DFT results

r²SCAN predicts that orthorhombic Ti<sub>2</sub>Ac<sub>2</sub>O<sub>7</sub> (Cmc2<sub>1</sub>) has a mass density of 7.51 g/cc, an E<sub>hull</sub> (compound itself excluded from the hull) of -23 meV atom⁻¹ and an E<sub>coh</sub> of 6.94 eV atom⁻¹.
r²SCAN gives monoclinic ReZrSr<sub>2</sub>O<sub>6</sub> (P2<sub>1</sub>/c) a mass density of 6.88 g/cc, an E<sub>hull</sub> (compound itself excluded from the hull) of 31 meV atom⁻¹ and an E<sub>coh</sub> of 6.34 eV atom⁻¹.